First-principles data

DFT-r2SCAN gives Li2PbSn (F-43m) a cell volume (Z = 4) of 388.3 Å³. PBE+U gives KNa3GdPb6 (P63/mmc) a cell volume of 726.2 Å³ and a number of atoms in the cell of 22. DFT-r2SCAN predicts that tetragonal Ga4La2Ni3Rh (P-4m2, No. 115) has a cell volume of 176.1 Å³ and a number of atoms in the cell of 10. DFT-r2SCAN gives orthorhombic CuMnZr2 (Immm, No. 71) a cell volume of 531.8 Å³, a number of atoms in the cell of 32 and a volume per atom of 16.62 Å³. DFT-HSE06 predicts that monoclinic AsIr4Sb3Te4 (Cm, No. 8) has a cell volume (24 atoms) of 532.7 Å³. r²SCAN+rVV10 predicts that trigonal BiCd2CsKSb (P3m1, No. 156) has a cell volume of 225.2 Å³ and a number of atoms in the cell of 6. DFT-r2SCAN predicts that tetragonal As4Co3La2Mn (P-4m2, No. 115) has a cell volume (Z = 1) of 174.5 Å³. DFT-r2SCAN gives Ba8Bi2O11 (P21/c) a cell volume (Z = 2) of 853.4 Å³ and a volume per atom of 20.32 Å³. PET-OMAD-S (machine-learned potential) gives monoclinic HfN4Si2 (P2_1/m, No. 11) a cell volume (14 atoms) of 171.5 Å³. DFT-PBE gives rhombohedral Al15La4V (R-3m, No. 166) a cell volume (hexagonal axes, 60 atoms) of 1244 Å³. DFT-r2SCAN gives orthorhombic Cd4PbSe5 (Imm2, No. 44) a cell volume (20 atoms) of 616.2 Å³. PET-MAD-S 1.6 (machine-learned potential) gives hexagonal Al3CuSi2Zr3 (P-62m, No. 189) a cell volume (Z = 1) of 149.2 Å³ and a volume per atom of 16.58 Å³. DFT-r2SCAN predicts that tetragonal Au4FePd5 (P4/mmm, No. 123) has a cell volume of 157.4 Å³ and a number of atoms in the cell of 10. r²SCAN+rVV10 predicts that hexagonal InS2Y (P6_3/mmc, No. 194) has a cell volume of 201.8 Å³ and a number of formula units Z of 2. DFT-PBE predicts that monoclinic AlAsGaIn2P3 (Cm, No. 8) has a cell volume of 386.1 Å³ and a number of atoms in the cell of 16. DFT-r2SCAN predicts that tetragonal Cl4Cu2Zn (I-42m, No. 121) has a cell volume (Z = 2) of 302.8 Å³ and a volume per atom of 21.63 Å³. DFT-PBEsol gives monoclinic As3Cd2PSn2 (C2, No. 5) a cell volume (16 atoms) of 436.0 Å³. DFT-PBEsol predicts that hexagonal AlCuLi6 (P-6m2, No. 187) has a cell volume (Z = 1) of 127.8 Å³ and a volume per atom of 15.97 Å³. PET-MAD-S 1.6 (machine-learned potential) predicts that GePb5C2 (R3m) has a cell volume (hexagonal axes, 24 atoms) of 620.6 Å³. DFT-r2SCAN gives cubic PtSi2 (Fm-3m, No. 225) a cell volume (12 atoms) of 191.6 Å³. DFT-PBE predicts that cubic BiCs2H6Rb (Fm-3m, No. 225) has a cell volume (40 atoms) of 990.1 Å³. DFT-PBE predicts that orthorhombic Al3PSb2 (Imm2, No. 44) has a cell volume of 323.7 Å³ and a number of atoms in the cell of 12. HSE06+D3 gives Be2F3I (Cm) a cell volume (Z = 2) of 241.9 Å³. optB88-vdW gives orthorhombic NbO8TaTiV (Pmm2, No. 25) a cell volume (12 atoms) of 219.0 Å³.